Computed values

Q: What does r2SCAN+rVV10 give for Sn2ZrS3Te3 (No. 156)?
A: The lowest Γ-point phonon frequency excluding acoustic modes (imaginary reported as negative) is 16.53 cm⁻¹.

Task: estimate the DFT (r2SCAN) result for Cd5OTe4 (No. 119) (under an applied pressure of 1.5 GPa).
Answer: relative change in volume ΔV/V0 -2.898 %